[revPBE] ordered TiSi₀.₇₅Ge₀.₂₅ (P2/m, No. 10): cell volume (8 atoms) = 123.3 Å³